Calculated properties

DFT (LDA) run on W3ReO12 (I4mm, no. 107) finished: conventional cell volume (32 atoms) = 430.1 Å³, volume per atom = 13.44 Å³
DFT-PBEsol run on HfCuNiAl (F-43m, no. 216) finished: conventional cell volume = 224.3 Å³, number of formula units Z = 4, volume per atom = 14.02 Å³
optB88-vdW run on rutile SnO2 (P42/mnm) finished: conventional cell volume (Z = 2) = 77.68 Å³, volume per atom = 12.95 Å³
DFT-r2SCAN run on Au2PdSn (R3m) finished: conventional cell volume (hexagonal axes, 12 atoms) = 240.7 Å³
BEEF-vdW run on BaGa2Te4 (Cccm) finished: conventional cell volume (28 atoms) = 1047 Å³
DFT-PBEsol run on Mg2SnZnO4 (Cmmm) finished: conventional cell volume = 181.7 Å³, number of formula units Z = 2, volume per atom = 11.36 Å³
DFT-r2SCAN run on MgCdZn2O4 (R3m, no. 160) finished: conventional cell volume (hexagonal axes) = 309.3 Å³, number of formula units Z = 3
DFT-r2SCAN run on C11b CuZr2 finished: conventional cell volume (Z = 2) = 115.9 Å³
r²SCAN+rVV10 run on SrDy3Si4 (Pmmn) finished: conventional cell volume = 362.4 Å³, number of formula units Z = 2
DFT-r2SCAN run on BaAg2 (P6/mmm, no. 191) finished: conventional cell volume (Z = 1) = 89.22 Å³
PET-OMat-S (machine-learned potential) run on VPtPd2Si4 (Pm, no. 6) finished: conventional cell volume (8 atoms) = 118.3 Å³, volume per atom = 14.79 Å³
MACE-MPA-0+D3(BJ) (machine-learned potential) run on C2HgN2S2 (P2_1/c, no. 14) finished: conventional cell volume (Z = 2) = 270.8 Å³
DFT-HSE06 run on ZnHfO3 (R3c, no. 161) finished: conventional cell volume (hexagonal axes, 30 atoms) = 347.8 Å³
DFT-r2SCAN run on CaRhBi (Pnma) finished: conventional cell volume (Z = 4) = 277.2 Å³, volume per atom = 23.10 Å³
r²SCAN+SOC run on TlMgScCl6 (P312, no. 149) finished: conventional cell volume = 258.6 Å³, number of atoms in the cell = 9, volume per atom = 28.73 Å³
DFT-r2SCAN run on Y2Rh12P7 (P-3, no. 147) finished: conventional cell volume = 302.6 Å³, number of formula units Z = 1
DFT-PBEsol run on BaAu2 (P6/mmm, no. 191) finished: conventional cell volume (Z = 1) = 81.60 Å³
DFT-r2SCAN run on orthorhombic Sr2Si (Pnma, no. 62) finished: conventional cell volume (12 atoms) = 400.6 Å³
HSEsol run on Zn30OTe24S5 (C2, no. 5) finished: conventional cell volume (120 atoms) = 3072 Å³, volume per atom = 25.60 Å³
r²SCAN+rVV10 run on Cs2CaYBr6 (R3m, no. 160) finished: conventional cell volume (hexagonal axes, Z = 6) = 2144 Å³
DFT-r2SCAN run on KNaTeO4 (P2_1/m, no. 11) finished: conventional cell volume (14 atoms) = 255.6 Å³
DFT-r2SCAN run on LaBC5 (Amm2, no. 38) finished: conventional cell volume (14 atoms) = 154.1 Å³, volume per atom = 11.01 Å³
DFT-HSE06 run on Mg2NiCu3 (R-3m, no. 166) finished: conventional cell volume (hexagonal axes, 18 atoms) = 254.8 Å³
DFT-r2SCAN run on double perovskite Sr2MgTeO6 (I4/m, no. 87) finished: conventional cell volume = 248.8 Å³, number of atoms in the cell = 20, volume per atom = 12.44 Å³
PET-OMat-S (machine-learned potential) run on NiCuSn (P3m1) finished: conventional cell volume (3 atoms) = 47.97 Å³
DFT-r2SCAN run on ZnSnF6 (R-3, no. 148) finished: conventional cell volume (hexagonal axes, Z = 3) = 318.5 Å³, volume per atom = 13.27 Å³
DFT (LDA) run on AgCuAl2Te4 (I-42m, no. 121) finished: conventional cell volume = 438.1 Å³, number of formula units Z = 2
SCAN+rVV10 run on VRu2Zn (P4/mmm, no. 123) finished: conventional cell volume (Z = 1) = 52.41 Å³
MACE-MPA-0 (machine-learned potential) run on Na2ZnSe2 (Ibam) finished: conventional cell volume (20 atoms) = 490.5 Å³
WC run on TiHf2SiO8 (Pm) finished: conventional cell volume (12 atoms) = 129.0 Å³
PET-OMAD-S (machine-learned potential) run on vacancy-ordered double perovskite Rb2SnCl6 (Fm-3m, no. 225) finished: conventional cell volume (Z = 4) = 1029 Å³
DFT-r2SCAN run on Sc5Ni2Sn (I4/mcm) finished: conventional cell volume (32 atoms) = 642.6 Å³, volume per atom = 20.08 Å³